DFT results

At the DFT (LDA) level, Sn3C2 in R3m shows a cell volume V (hexagonal axes, 30 atoms) of 572.1 Å³ and a volume per atom of 19.07 Å³.
According to r²SCAN+U, La2CrO6 in C2/c, no. 15 has a unit cell volume of 513.0 Å³ and a number of formula units Z of 4.